| Formula | Symmetry | Method | Remark | Result |
|---|---|---|---|---|
| cubic perovskite BaTiO3 | - | DFT (r2SCAN) | - | conventional cell volume 64.30 Å³; number of atoms in the cell 5 |
| monoclinic Bi5Se5S2 | C2/m | r²SCAN+rVV10 | - | cell volume (24 atoms) 671.3 Å³; volume per atom 27.97 Å³ |
| W3Ru | Pm-3m | revPBE | - | conventional cell volume 63.68 Å³; number of formula units Z 1; volume per atom 15.92 Å³ |
| orthorhombic La2PtCuZn4 intermetallic | Amm2 | r²SCAN+SOC | - | volume of the conventional unit cell 311.8 Å³; number of atoms in the cell 16 |
| LaNiC2 | Amm2 | DFT-PBEsol | - | cell volume 107.9 Å³; number of formula units Z 2 |
| orthorhombic Ti2TaVMn intermetallic | Fmm2 | DFT (r2SCAN) | doubtful | cell volume V (Z = 4) 304.5 Å³; volume per atom 15.22 Å³ |
| orthorhombic lithium bismuth oxide (LiBiO2) | Pccm | DFT (r2SCAN) | - | cell volume V 229.6 Å³; number of atoms in the cell 16; volume per atom 14.35 Å³ |
| HfZrTi2N4 | Pmm2 | hybrid DFT (HSE06) | - | conventional cell volume 84.34 Å³; number of formula units Z 1 |
| Ba2CaH6 | P-3m1 | DFT (r2SCAN) | - | unit-cell volume 145.5 Å³; number of atoms in the cell 9; volume per atom 16.16 Å³ |
| tetragonal Cu3Al3SiSe8 | P-4 | DFT-PBEsol | - | volume of the conventional unit cell (Z = 1) 327.6 Å³; volume per atom 21.84 Å³ |
| tetragonal ordered Mg0.2Zn0.8S | I-4m2 | r²SCAN+rVV10 | - | unit cell volume 398.9 Å³; number of atoms in the cell 20 |
| orthorhombic NiPSe | Pbcn | r²SCAN+rVV10 | - | unit cell volume (24 atoms) 410.2 Å³ |